Computed values

Q: What does MS0 give for VPdTe4 (Cm) (remark: other calculations of this phase find no net moment)?
A: The magnetic moment is 1.14 μB/formula unit.

Q: What does HSEsol give for triclinic Ta2Hf2Y3LaN10 (P1)?
A: The magnetic moment is 0.00 μB/formula unit.

Q: What does r²SCAN+U+rVV10 give for tetragonal CoTeO4 (I41md)?
A: The magnetic moment is 0.00 μB/formula unit.

Task: estimate the r²SCAN+U result for Mn2O(PO4) (C2/c).
Answer: magnetic moment 0.00 μB/formula unit